When trigonal U2PN2 [#164] is calculated with r2SCAN, the μ0M is 0.42 T and the spin polarization at EF is 100 %.